formula  method  remark  result
MoSTe/molybdenum disulfide bilayer  r2SCAN+rVV10  -  binding energy between the layers 18.2 meV/Å²; interlayer distance 3.66 angstrom; interfacial dipole shift -0.158 eV
bismuth tellurobromide/tin disulfide bilayer  r2SCAN+rVV10  -  binding energy between the layers 10.5 meV/Å²; interlayer distance 3.39 angstrom; interfacial dipole shift -0.0200 eV
ZrSeS/WSTe bilayer  r2SCAN+rVV10  unreliable, as it has next to no gap  binding energy between the layers 16.6 meV/Å²; interlayer distance 3.58 angstrom; interfacial dipole shift 0.595 eV
boron nitride/In2Se3-oct bilayer  r2SCAN+rVV10  -  binding energy between the layers 14.2 meV/Å²; interlayer distance 3.47 angstrom; interfacial dipole shift -0.180 eV
germanium monohydride/PtSTe bilayer  r2SCAN+rVV10  -  binding energy between the layers 8.97 meV/Å²; interlayer distance 2.867 angstrom; interfacial dipole shift -0.013 eV
zirconium diselenide/MoSeTe bilayer  r2SCAN+rVV10  unreliable, as it has next to no gap  binding energy between the layers 15.9 meV/Å²; interlayer distance 3.65 angstrom; interfacial dipole shift 0.270 eV
PdS2 on HfSSe  r2SCAN+rVV10  -  binding energy between the layers 14.9 meV/Å²; interlayer distance 3.24 angstrom; interfacial dipole shift -0.0659 eV
hafnium trisulfide/HfSeS bilayer  r2SCAN+rVV10  -  binding energy between the layers 15.1 meV/Å²; interlayer distance 3.36 angstrom; interfacial dipole shift -0.0750 eV
platinum disulfide/lead iodide bilayer  r2SCAN+rVV10  -  binding energy between the layers 10.67 meV/Å²; interlayer distance 3.561 angstrom
tin diselenide/hafnium triselenide bilayer  r2SCAN+rVV10  -  binding energy between the layers 14.39 meV/Å²; interlayer distance 3.544 angstrom; interfacial dipole shift 0.092 eV
WSeTe/zirconium diselenide bilayer  r2SCAN+rVV10  unreliable, as it has next to no gap  binding energy between the layers 16.2 meV/Å²; interlayer distance 3.67 angstrom; interfacial dipole shift -0.444 eV
MoSi2N4/hafnium triselenide bilayer  r2SCAN+rVV10  -  binding energy between the layers 18.36 meV/Å²; interlayer distance 3.417 angstrom; interfacial dipole shift -0.085 eV
PtS2 on MoS2  r2SCAN+rVV10  -  binding energy between the layers 16.1 meV/Å²; interlayer distance 3.40 angstrom; interfacial dipole shift 0.0116 eV
tellurium dioxide/zirconium nitride iodide bilayer  r2SCAN+rVV10  -  binding energy between the layers 14.98 meV/Å²; interlayer distance 3.305 angstrom; interfacial dipole shift -0.001 eV
MoxW1−xSe2 (x = 0.5)/MoSSe bilayer  r2SCAN+rVV10  -  binding energy between the layers 17.5 meV/Å²; interlayer distance 3.54 angstrom; interfacial dipole shift 0.0135 eV
WSTe/bismuth telluroiodide bilayer  r2SCAN+rVV10  unreliable, as it has next to no gap  binding energy between the layers 13.8 meV/Å²; interlayer distance 3.83 angstrom; interfacial dipole shift -0.142 eV
BN on MoS2  r2SCAN+rVV10  -  binding energy between the layers 17.6 meV/Å²; interlayer distance 3.39 angstrom; interfacial dipole shift -0.169 eV
MoxW1−xTe2 (x = 0.25)/molybdenum diselenide bilayer  r2SCAN+rVV10  -  binding energy between the layers 17.43 meV/Å²; interlayer distance 3.693 angstrom; interfacial dipole shift -0.092 eV
CF on CdI2  r2SCAN+rVV10  -  binding energy between the layers 10.7 meV/Å²; interlayer distance 3.23 angstrom
hafnium triselenide/platinum dioxide bilayer  r2SCAN+rVV10  -  binding energy between the layers 17.17 meV/Å²; interlayer distance 3.054 angstrom